According to DFT (PBE), orthorhombic NbMo2 [Fmmm] has a cell volume V of 198.7 Å³ and a number of formula units Z of 4.
According to r2SCAN+rVV10, triclinic Pb6Y2HfSn2Te13 [P-1] has a cell volume V (Z = 1) of 826.6 Å³ and a volume per atom of 34.44 Å³.
According to DFT (r2SCAN), D022 TaNi3 has a cell volume V of 96.00 Å³ and a number of formula units Z of 2.
At the CHGNet 0.3.0 (machine-learned potential) level, rhombohedral InGa3O6 [R3] shows a cell volume V (hexagonal axes) of 323.4 Å³, a number of formula units Z of 3 and a volume per atom of 10.78 Å³.
At the rev-vdW-DF2 level, trigonal InBN2 [P3m1] shows a cell volume V of 157.7 Å³, a number of atoms in the cell of 12 and a volume per atom of 13.14 Å³.
At the GFN1-xTB (tight binding) level, V3WC4 [P4/mmm] shows a cell volume V of 71.01 Å³ and a number of atoms in the cell of 8.
According to DFT (PBEsol), sulvanite-type copper tantalum telluride has a cell volume V (8 atoms) of 201.5 Å³.
At the PET-OMAD-S+D3(BJ) (machine-learned potential) level, orthorhombic tantalum iridium tetratelluride [Pmn21] shows a cell volume V (24 atoms) of 571.3 Å³.
According to optB86b-vdW, β-uranyl oxide [P21] has a cell volume V (Z = 10) of 610.0 Å³.
According to DFT (r2SCAN), tetragonal CsK2InBr4 [I4/mmm] has a cell volume V of 638.1 Å³ and a number of formula units Z of 2.
According to PET-OMat-S (machine-learned potential), wurtzite aluminium arsenide [P63mc] has a cell volume V of 94.22 Å³, a number of atoms in the cell of 4 and a volume per atom of 23.56 Å³.
At the PET-MAD-S 1.6 (machine-learned potential) level, NiAs-type PtPb shows a cell volume V of 89.98 Å³, a number of formula units Z of 2 and a volume per atom of 22.49 Å³.
According to DFT (PBEsol), orthorhombic BaNiSTe [Pmm2] has a cell volume V of 197.4 Å³ and a number of atoms in the cell of 8.
According to EAM (force field), orthorhombic NiAl7 [Cmmm] has a cell volume V of 244.2 Å³ and a number of formula units Z of 2.
According to PET-MAD-S 1.6 (machine-learned potential), aluminium has a cell volume V (4 atoms) of 63.72 Å³.
According to HSE06+D3, triclinic C2H6N10O2 [P-1] has a cell volume V (Z = 1) of 180.9 Å³.
According to r2SCAN+rVV10, TaNb3Ni2Si4 [Cm] has a cell volume V of 279.9 Å³ and a number of formula units Z of 2.
At the rigid-ion Morse (force field) level, orthorhombic Ba2SrTi3O9 [Pmm2] (remark: doubtful) shows a cell volume V (Z = 1) of 188.6 Å³.
At the PET-OMAD-S (machine-learned potential) level, VWSiC3 [Cm] shows a cell volume V (12 atoms) of 137.1 Å³.
According to MACE-MPA-0 (machine-learned potential), AgCoF4 [Cmmm] (remark: not the ground state) has a cell volume V (Z = 2) of 175.9 Å³.
At the DFT (PBEsol) level, CaTi2Pt3 [P4/mmm] shows a cell volume V of 104.0 Å³ and a number of formula units Z of 1.
According to PET-OMat-S (machine-learned potential), ScIn5B2N8 [P3m1] has a cell volume V of 217.3 Å³, a number of formula units Z of 1 and a volume per atom of 13.58 Å³.
According to DFT (PBEsol), RuCu2Al [F-43m] has a cell volume V (16 atoms) of 199.2 Å³ and a volume per atom of 12.45 Å³.
At the r2SCAN+rVV10 level, orthorhombic Mg4Te3S [Pmm2] shows a cell volume V of 242.2 Å³ and a number of formula units Z of 1.